* InAl4Sb5 (I-4), on the lattice of GaAl4Sb5: HSEsol calculated band gap 1.66 eV
* CaCuGe2Ir (I-4m2, No. 119): DFT-r2SCAN electrons per atom (filled shells, Ge 4p) 3.2, band centre from the Fermi level (filled shells, Ge 4p) -3.74 eV
* F6LiPdZn (P42nm, No. 102): DFT-r2SCAN formation energy -2.22 eV per atom
* PbPu2Ru (P4/mmm, No. 123): DFT-r2SCAN states at the Fermi level per eV per atom of its element (Pu 6d) 0.23, states at the Fermi level per eV per atom of its element (Pu 5f) 1.34, states at the Fermi level per eV per atom of its element (Ru 4d) 0.32, states at the Fermi level per eV per atom of its element (Pb 6s) 0.042, states at the Fermi level per eV per atom of its element (Pb 6p) 0.33
* Ba2InSn3 (Fmmm): DFT-r2SCAN resistivity times mean free path along worst axis 64.1 ×10⁻¹⁶ Ω m²
* Ir6Sn5B2 (P-62m): DFT-r2SCAN density 13.69 g/cm³, energy above competing phases -3 meV/atom, cohesive energy 5.80 eV/atom, states at Fermi level 0.19 per eV per atom
* IrNiV6 (Pm-3, No. 200): DFT-r2SCAN formation energy -0.35 eV per atom
* CrO4Sn (C2/m, No. 12), at 600 K: r²SCAN+U median speed (heat carriers along the best direction) 3.6 km/s, median lifetime (heat carriers along the best direction) 3.7 ps
* Sr5Bi3 (P63/mcm), (10-11) surface, ending in SrBi over Sr: r²SCAN+rVV10 work function 3.14 eV
* As2Be (P21/c, No. 14): DFT-r2SCAN elastic constant (C46) 3.3 GPa
* C13H8O3S (C2/c, No. 15): r²SCAN+rVV10 electrons per atom (filled shells, S 3p) 1.8, band centre from the valence band top (filled shells, S 3p) -6.88 eV
* LaNi2PSn, (100) film, about 11 Å thick (on the ordered crystal's own axes): DFT-PBEsol lattice constant a 4.258 Å, lattice constant b 9.673 Å, mean distance to the nearest neighbour 2.480 Å, height between the outermost atoms 8.935 Å
* S3Ti (Cmcm, No. 63), +1.5% biaxial strain in the (010) plane: r²SCAN+D3(BJ) longest distance from S to its first shell of neighbours 2.674 Å, strain normal to the (010) plane -0.610 %
* TiNbSi2As2 (P4mm): DFT-r2SCAN lattice constant a 3.481 Å, lattice constant c 7.886 Å
* AgS3ScSr (P21/m, No. 11): HSE06+SOC undoped Seebeck coefficient with scattering by density of states (900 K) -636 μV/K
* Al2Po3 (Imm2, No. 44): r²SCAN+rVV10 hole mass (along a) 0.22 m_e, hole mass (along c) 1.2 m_e, hole mass (along b) 2.8 m_e
* GaO4Ta (Cmmm, No. 65): DFT-r2SCAN distance to the next valence band 0.42 eV
* Cu2ZnSnS4 (I-4), on the r2SCAN structure: B3LYP calculated band gap 1.57 eV
* BaInPd2 (Pmmn, No. 59): DFT-r2SCAN plasma frequency 4.29 eV, rms Fermi velocity 7.51 ×10⁵ m/s, resistivity times mean free path 21.1 ×10⁻¹⁶ Ω m², lowest plasma frequency 2.12 eV, highest plasma frequency 5.72 eV, resistivity times mean free path along best axis 12.7 ×10⁻¹⁶ Ω m²
* Se3Te5Ti4 (Cm, No. 8): r²SCAN+rVV10 volume 25.7 Å³ per atom
* Au9In2Sr3 (Immm, No. 71): DFT-r2SCAN unscreened plasma energy of free electrons 4.30 eV, least unscreened plasma energy over polarisations 3.68 eV, plasmonic quality −ε1/ε2 at 633 nm 0.90, sunlight absorbed by an opaque piece 31 %, daylight through a 10 nm film 33 %, width of hyperbolic range 0.00 eV
* Ba2TiTaS6 (R-3m): DFT-r2SCAN density 4.97 g/cm³
* Ba2F8Ir (C2/m, No. 12): DFT-r2SCAN volume 18.1 Å³ per atom
* GaRhS3 (Pnma, No. 62): DFT-r2SCAN static dielectric constant 9.6